Calculated properties

* BaCr(BO₃)₂ (space group P-1): r2SCAN+U (remark: has imaginary modes; may be too low, without LO-TO splitting) high-frequency edge of the phonon DOS 1333 cm-1
* Ba3Ga2Se6 (space group C2/c): r2SCAN+rVV10 high-frequency edge of the phonon DOS 291 cm-1, highest Γ-point LO phonon wavenumber 291 cm-1
* Ag₂CrF₈ (space group P-1): r2SCAN (remark: has imaginary modes; may be too low, without LO-TO splitting) high-frequency edge of the phonon DOS 666 cm-1
* ordered W₀.₇₅Mo₀.₂₅Te₁.₅Se₀.₅ (space group P-6m2): r2SCAN+rVV10 (remark: may be too low, without LO-TO splitting) high-frequency edge of the phonon DOS 334 cm-1
* Ti₂Ni₂Sn (space group P4₂/mnm): r2SCAN high-frequency edge of the phonon DOS 281 cm-1, mean vibrational frequency 183 cm-1, first-moment Debye temperature 352 K, max. phononic bandgap width 0 cm-1, zero-point energy 34.1 meV atom⁻¹, specific heat c_v at 298 K 0.351 J g⁻¹ K⁻¹
* potassium hexahydroxostannate(IV) (K₂Sn(OH)₆) (space group R-3): r2SCAN high-frequency edge of the phonon DOS 3566 cm-1, highest Γ-point LO phonon wavenumber 3566 cm-1, mean vibrational frequency 863 cm-1, first-moment Debye temperature 1655 K, max. phononic bandgap width 2347 cm-1, zero-point energy 160.4 meV atom⁻¹
* Ruddlesden–Popper SRO327 (space group I4/mmm): r2SCAN (remark: has imaginary modes; may be too low, without LO-TO splitting) high-frequency edge of the phonon DOS 704 cm-1
* Li10B14O25Cl2 (space group F23): r2SCAN high-frequency edge of the phonon DOS 1425 cm-1, highest Γ-point LO phonon wavenumber 1425 cm-1, mean vibrational frequency 607 cm-1, first-moment Debye temperature 1164 K, max. phononic bandgap width 47 cm-1, zero-point energy 112.8 meV atom⁻¹
* cupric sulfate (CuSO₄) (space group C2/c): r2SCAN high-frequency edge of the phonon DOS 1187 cm-1, highest Γ-point LO phonon wavenumber 1186 cm-1, mean vibrational frequency 496 cm-1, first-moment Debye temperature 952 K, max. phononic bandgap width 289 cm-1, zero-point energy 92.3 meV atom⁻¹
* scheelite SrWO4 (space group I41/a): r2SCAN high-frequency edge of the phonon DOS 937 cm-1, mean vibrational frequency 358 cm-1, first-moment Debye temperature 686 K, max. phononic bandgap width 375 cm-1, zero-point energy 66.5 meV atom⁻¹, specific heat c_v at 298 K 0.340 J g⁻¹ K⁻¹
* NdAlGe₂O₇ (space group P2₁/c): r2SCAN high-frequency edge of the phonon DOS 935 cm-1, highest Γ-point LO phonon wavenumber 935 cm-1, mean vibrational frequency 415 cm-1, first-moment Debye temperature 796 K, max. phononic bandgap width 51 cm-1, zero-point energy 77.1 meV atom⁻¹
* SrZrGeO₅ (space group C2/c): r2SCAN high-frequency edge of the phonon DOS 859 cm-1, mean vibrational frequency 353 cm-1, first-moment Debye temperature 677 K, max. phononic bandgap width 47 cm-1, zero-point energy 65.6 meV atom⁻¹, specific heat c_v at 298 K 0.462 J g⁻¹ K⁻¹
* CaGa₂Te₄ (space group Cccm): r2SCAN+rVV10 high-frequency edge of the phonon DOS 242 cm-1, mean vibrational frequency 120 cm-1, first-moment Debye temperature 231 K, max. phononic bandgap width 10 cm-1, zero-point energy 22.4 meV atom⁻¹, specific heat c_v at 298 K 0.244 J g⁻¹ K⁻¹